First-principles data

We ran r²SCAN on a (2 0 -1) slab of Au4In (space group C2/m) (a half-occupied layer of In termination above Au) and found that its outer atoms move out from slab middle (In) is -0.21 Å.
We ran GGA-PBEsol on Fe3Pt4Ni (space group I4/mmm) and found that its elastic constant C44 is 129.7 GPa, its Poisson's ratio (Hill average) is 0.302, its longitudinal speed of sound in a polycrystal is 4.911 km/s, its transverse speed of sound in a polycrystal is 2.615 km/s and its elastic Debye temperature is 367.1 K.
When PtCu5Au6 (space group Immm) is calculated with r²SCAN, the plasma frequency is 6.91 eV, the rms Fermi velocity is 9.81 ×10⁵ m/s, the resistivity times mean free path is 10.5 ×10⁻¹⁶ Ω m², the lowest plasma frequency is 6.75 eV, the highest plasma frequency is 7.08 eV and the resistivity times mean free path along best axis is 10.0 ×10⁻¹⁶ Ω m².
When Li2SnSe3 (space group Cc) is calculated with TASK, the calculated band gap is 2.30 eV.